First-principles data

La2Ag2O2TeSe in P4mm by DFT-r2SCAN -> mean on-site interatomic force constant (IFC) for Ag 42 N/m, mean on-site interatomic force constant (IFC) for La 161 N/m, mean on-site interatomic force constant (IFC) for O 123 N/m, mean on-site interatomic force constant (IFC) for Te 86 N/m, mean on-site interatomic force constant (IFC) for Se 76 N/m
MgFeGeO4 in Imma by r2SCAN+U -> mean on-site interatomic force constant (IFC) for Mg 171 N/m, mean on-site interatomic force constant (IFC) for Fe 190 N/m, mean on-site interatomic force constant (IFC) for Ge 525 N/m, mean on-site interatomic force constant (IFC) for O 234 N/m
BaCuV2O7 in Pnma by DFT-r2SCAN -> mean on-site interatomic force constant (IFC) for Ba 89 N/m, mean on-site interatomic force constant (IFC) for Cu 194 N/m, mean on-site interatomic force constant (IFC) for V 784 N/m, mean on-site interatomic force constant (IFC) for O 245 N/m
monoclinic BiRuO4 in Pc, monoclinic by DFT-r2SCAN -> mean on-site interatomic force constant (IFC) for Bi 154 N/m, mean on-site interatomic force constant (IFC) for Ru 489 N/m, mean on-site interatomic force constant (IFC) for O 172 N/m
hexagonal LiBaP in P6_3/mmc, hexagonal by r2SCAN+rVV10 -> mean on-site interatomic force constant (IFC) for Li 44 N/m, mean on-site interatomic force constant (IFC) for Ba 63 N/m, mean on-site interatomic force constant (IFC) for P 70 N/m